r2SCAN+rVV10 predicts that C7H10N2O5 (space group P21) has an elastic constant (C44) of 11.6 GPa, an elastic constant (C55) of 9.7 GPa, an elastic constant (C66) of 5.5 GPa, an elastic constant (C15) of -0.6 GPa, an elastic constant (C25) of -3.0 GPa and an elastic constant (C35) of -19.4 GPa.
r2SCAN+rVV10 gives BaSrMgAs2 (space group Cmc21) an elastic constant (C11) of 91.7 GPa, an elastic constant (C12) of 30.0 GPa, an elastic constant (C13) of 24.6 GPa, an elastic constant (C22) of 74.6 GPa, an elastic constant (C23) of 28.9 GPa and an elastic constant (C33) of 51.2 GPa.
DFT (r2SCAN) predicts that Ba2Ni2Al (space group C2/c) has an elastic constant (C44) of 11.4 GPa, an elastic constant (C55) of 14.8 GPa, an elastic constant (C66) of 12.0 GPa, an elastic constant (C25) of 5.4 GPa and an elastic constant (C35) of -6.7 GPa.
DFT (r2SCAN) predicts that Y4ScIn5 (space group P4/mmm) has an elastic constant (C11) of 74.7 GPa, an elastic constant (C12) of 56.5 GPa, an elastic constant (C13) of 58.7 GPa, an elastic constant (C33) of 72.0 GPa, an elastic constant (C44) of 49.8 GPa and an elastic constant (C66) of 51.4 GPa.
DFT (r2SCAN) predicts that La3Rh8Pd (space group R-3m) has an elastic constant (C11) of 233 GPa, an elastic constant (C12) of 137 GPa, an elastic constant (C13) of 100 GPa, an elastic constant (C33) of 226 GPa, an elastic constant (C44) of 35.0 GPa and an elastic constant (C14) of 18.5 GPa.
r2SCAN+U gives MgFe4P12O36 (space group P1) an elastic constant (C11) of 134 GPa, an elastic constant (C12) of 54.8 GPa, an elastic constant (C13) of 53.6 GPa, an elastic constant (C22) of 166 GPa, an elastic constant (C23) of 44.7 GPa and an elastic constant (C33) of 139 GPa.
r2SCAN+rVV10 predicts that SbP2 (space group C2/m) has an elastic constant (C11) of 39.2 GPa, an elastic constant (C12) of -2.0 GPa, an elastic constant (C13) of 11.3 GPa, an elastic constant (C22) of 183 GPa, an elastic constant (C23) of 11.3 GPa and an elastic constant (C33) of 58.5 GPa.
DFT (r2SCAN) gives TiTaB4 (space group P6/mmm) an elastic constant (C11) of 670 GPa, an elastic constant (C12) of 98.9 GPa, an elastic constant (C13) of 150 GPa, an elastic constant (C33) of 472 GPa and an elastic constant (C44) of 260 GPa.
r2SCAN+rVV10 gives C6H4AgN5 (space group P-1) an elastic constant (C44) of 17.4 GPa, an elastic constant (C55) of 9.1 GPa, an elastic constant (C66) of 8.5 GPa, an elastic constant (C14) of -2.8 GPa, an elastic constant (C15) of 1.0 GPa and an elastic constant (C16) of -4.2 GPa.
r2SCAN+rVV10 gives C13H18N2O (space group P21) an elastic constant (C11) of 19.3 GPa, an elastic constant (C12) of 9.3 GPa, an elastic constant (C13) of 5.6 GPa, an elastic constant (C22) of 12.8 GPa, an elastic constant (C23) of 8.8 GPa and an elastic constant (C33) of 21.3 GPa.
DFT (r2SCAN) gives Zr6RuAs2 (space group P-62m) an elastic constant (C11) of 213 GPa, an elastic constant (C12) of 91.6 GPa, an elastic constant (C13) of 92.5 GPa, an elastic constant (C33) of 195 GPa and an elastic constant (C44) of 78.2 GPa.
DFT (r2SCAN) gives Ba3Zn4Ge2 (space group C2/m) an elastic constant (C44) of 26.1 GPa, an elastic constant (C55) of 20.2 GPa, an elastic constant (C66) of 25.6 GPa, an elastic constant (C15) of -5.5 GPa, an elastic constant (C25) of 4.3 GPa and an elastic constant (C35) of -3.1 GPa.
DFT (r2SCAN) predicts that TlBiCr2O8 (space group P-3) has an elastic constant (C11) of 27.3 GPa, an elastic constant (C12) of 0.1 GPa, an elastic constant (C13) of 13.5 GPa, an elastic constant (C33) of 33.6 GPa, an elastic constant (C44) of 15.3 GPa and an elastic constant (C14) of 2.9 GPa.
r2SCAN+U gives Bi2V3(PO4)6 (space group P1) an elastic constant (C44) of 45.0 GPa, an elastic constant (C55) of 48.7 GPa, an elastic constant (C66) of 37.7 GPa, an elastic constant (C14) of 8.3 GPa, an elastic constant (C15) of -1.2 GPa and an elastic constant (C16) of 3.6 GPa.
r2SCAN+rVV10 predicts that Sr5Ag2Bi5 (space group C2/m) has an elastic constant (C11) of 82.7 GPa, an elastic constant (C12) of 24.0 GPa, an elastic constant (C13) of 25.2 GPa, an elastic constant (C22) of 73.9 GPa, an elastic constant (C23) of 26.5 GPa and an elastic constant (C33) of 49.3 GPa.
r2SCAN+rVV10 gives TiAsS4 (space group P2/m) an elastic constant (C46) of -2.6 GPa.
DFT (r2SCAN) gives Fe3Co4 (space group I4/mmm) an elastic constant (C11) of 318 GPa, an elastic constant (C12) of 146 GPa, an elastic constant (C13) of 145 GPa, an elastic constant (C33) of 319 GPa, an elastic constant (C44) of 154 GPa and an elastic constant (C66) of 155 GPa.
DFT (r2SCAN) gives BaAu2Ga5 (space group C2/m) an elastic constant (C44) of 30.9 GPa, an elastic constant (C55) of 25.0 GPa, an elastic constant (C66) of 31.5 GPa, an elastic constant (C15) of 13.0 GPa, an elastic constant (C25) of -11.4 GPa and an elastic constant (C35) of -5.3 GPa.
DFT (r2SCAN) predicts that Ca8IrIn2 (space group C2/m) has an elastic constant (C44) of 17.1 GPa, an elastic constant (C55) of 13.1 GPa, an elastic constant (C66) of 19.2 GPa, an elastic constant (C15) of -4.0 GPa, an elastic constant (C25) of 3.7 GPa and an elastic constant (C35) of -2.7 GPa.
DFT (r2SCAN) gives Mn2VS4 (space group P-1) an elastic constant (C11) of 103 GPa, an elastic constant (C12) of 49.0 GPa, an elastic constant (C13) of 41.9 GPa, an elastic constant (C22) of 136 GPa, an elastic constant (C23) of 47.6 GPa and an elastic constant (C33) of 119 GPa.
r2SCAN+U+rVV10 gives W4PCl11 (space group P1) an elastic constant (C44) of 15.6 GPa, an elastic constant (C55) of 11.4 GPa, an elastic constant (C66) of 12.5 GPa, an elastic constant (C14) of -1.6 GPa, an elastic constant (C15) of 0.4 GPa and an elastic constant (C16) of -1.4 GPa.
DFT (r2SCAN) gives Y2Pd2Al (space group C2/c) an elastic constant (C44) of 28.6 GPa, an elastic constant (C55) of 37.2 GPa, an elastic constant (C66) of 40.6 GPa, an elastic constant (C15) of -11.1 GPa, an elastic constant (C25) of 8.6 GPa and an elastic constant (C35) of -3.7 GPa.
r2SCAN+rVV10 and r2SCAN predicts that Sr2Ca2BiSbO (space group I4mm) has an elastic constant (C11) of 98.9 GPa, an elastic constant (C12) of 31.5 GPa, an elastic constant (C13) of 23.4 GPa, an elastic constant (C33) of 88.2 GPa, an elastic constant (C44) of 28.2 GPa and an elastic constant (C66) of 52.0 GPa.
DFT (r2SCAN) predicts that Li6B4O9 (space group P21/c) has an elastic constant (C44) of 55.2 GPa, an elastic constant (C55) of 9.6 GPa, an elastic constant (C66) of 14.4 GPa, an elastic constant (C15) of 7.9 GPa, an elastic constant (C25) of 13.4 GPa and an elastic constant (C35) of 13.2 GPa.
DFT (r2SCAN) predicts that TlC4O2F2 (space group P-1) has an elastic constant (C44) of 11.4 GPa, an elastic constant (C55) of 6.0 GPa, an elastic constant (C66) of 5.6 GPa, an elastic constant (C14) of -0.5 GPa, an elastic constant (C15) of -1.3 GPa and an elastic constant (C16) of -2.2 GPa.
DFT (r2SCAN) gives Ca2RhZn2 (space group Immm) an elastic constant (C11) of 116 GPa, an elastic constant (C12) of 73.8 GPa, an elastic constant (C13) of 21.2 GPa, an elastic constant (C22) of 72.6 GPa, an elastic constant (C23) of 24.0 GPa and an elastic constant (C33) of 90.6 GPa.
DFT (r2SCAN) predicts that Ta4InC3 (space group P63/mmc) has an elastic constant (C11) of 448 GPa, an elastic constant (C12) of 156 GPa, an elastic constant (C13) of 143 GPa, an elastic constant (C33) of 384 GPa and an elastic constant (C44) of 149 GPa.
DFT (r2SCAN) gives FeNiP (space group I-4m2) an elastic constant (C11) of 250 GPa, an elastic constant (C12) of 106 GPa, an elastic constant (C13) of 85.0 GPa, an elastic constant (C33) of 238 GPa, an elastic constant (C44) of 74.2 GPa and an elastic constant (C66) of 95.6 GPa.
DFT (r2SCAN) predicts that Mn2Co3Al (space group Cmmm) has an elastic constant (C11) of 385 GPa, an elastic constant (C12) of 53.1 GPa, an elastic constant (C13) of 147 GPa, an elastic constant (C22) of 387 GPa, an elastic constant (C23) of 144 GPa and an elastic constant (C33) of 308 GPa.
DFT (r2SCAN) predicts that CoSi3P3 (space group P21) has an elastic constant (C11) of 291 GPa, an elastic constant (C12) of 27.4 GPa, an elastic constant (C13) of 61.1 GPa, an elastic constant (C22) of 300 GPa, an elastic constant (C23) of 36.5 GPa and an elastic constant (C33) of 299 GPa.
DFT (r2SCAN) predicts that LN-type ZnTiO3 has an elastic constant (C11) of 341 GPa, an elastic constant (C12) of 171 GPa, an elastic constant (C13) of 122 GPa, an elastic constant (C33) of 270 GPa, an elastic constant (C44) of 68.9 GPa and an elastic constant (C14) of 11.9 GPa.
DFT (r2SCAN) gives Ca5GeSi2 (space group I4/mcm) an elastic constant (C11) of 87.4 GPa, an elastic constant (C12) of 23.6 GPa, an elastic constant (C13) of 26.0 GPa, an elastic constant (C33) of 61.2 GPa, an elastic constant (C44) of 30.0 GPa and an elastic constant (C66) of 46.1 GPa.